Ni(W) alloy at 600 K / DFT (r2SCAN) / grain boundary segregation free energy -0.230 eV / E_seg,min -0.294 eV / volume change per solute atom 5.21 Å3
Ni(Rh) alloy at 600 K / DFT (r2SCAN) / grain boundary segregation free energy -0.232 eV / E_seg,min -0.447 eV / volume change per solute atom 4.21 Å3
Co(Ta) alloy at 700 K / DFT (r2SCAN) / grain boundary segregation free energy -0.589 eV / E_seg,min -1.138 eV / volume change per solute atom 6.799 Å3